Computed values

Zr₂V₃Co (Amm2, no. 38) by r²SCAN => Co magnetic moment -0.06 μ_B
CdGeN2 (I-42d), temperature: 300 by Boltzmann equation in r2SCAN => r2SCAN direction-averaged lattice thermal conductivity κ_L at 300 K 27.1 W m-1 K-1, smallest principal value of the lattice thermal conductivity tensor at 300 K from the Boltzmann transport equation with r²SCAN 25.19 W m-1 K-1, κ_L anisotropy (max/min) at 300 K from the r²SCAN phonon BTE 1.11, average frequency-normalised phonon linewidth at 300 K (Boltzmann transport, r2SCAN) 0.71 %, r2SCAN BTE coherent share of κ_lat at 300 K 0.57 %
ZrNi₄Zn (F4̄3m, no. 216) by r²SCAN => (1/ρ)(dρ/dT) at 300 K 0.36 % per K, volume resistivity at 77 K 5.2 μΩ-cm, resistivity of a 8 nm nanowire along the most favorable of the three axes at 300 K 49 μΩ-cm, current-weighted MFP at 300 K 5.4 nm, transport relaxation time τ_tr (Drude model, 300 K) 17 fs, electronic thermal conductivity κ_e at 300 K estimated using the Wiedemann-Franz law 22 W m-1 K-1
Ti₅Pd₄Pt (P4/mmm, no. 123) by r²SCAN => bulk modulus K 174 GPa